Calculated properties

the Ca3Ni/a-HfO2 interface was studied in r2SCAN with HSE06 band edges (remark: a learned potential made the glass; doubtful), where its p-type Schottky barrier equals 4.606 eV.

Within PBEsol, wurtzite cuprous hydride (remark: without LO-TO splitting) is found to have an ω_max(Γ) of 1194 1/cm.